Rb3Mn2P2Cl (space group I4mm)
functional: r2SCAN+rVV10
cell volume: 453.6 Å³
number of formula units Z: 2